First-principles data

r2SCAN+rVV10 shifted to the HSE06 gap gives Cs2PCl6 in Fm-3m an α_direct at λ = 589 nm of 0.00 per μm and a theoretical maximum power conversion efficiency of a 0.5 μm thick solar cell from direct absorption of 5.2 %.

r2SCAN+rVV10 shifted to the HSE06 gap predicts that SrCaAuAs in F-43m has an α_direct at λ = 589 nm of 36 per μm and a theoretical maximum power conversion efficiency of a 0.5 μm thick solar cell from direct absorption of 18.0 %.